Simulation summary

* MgScAgNi [F-43m]: PBEsol volume of the conventional unit cell 263.4 Å³, number of formula units Z 4
* Mg$_{4}$S$_{5}$Zn [I$\bar{4}$m2]: r2SCAN volume of the conventional unit cell 439.0 Å³, number of formula units Z 2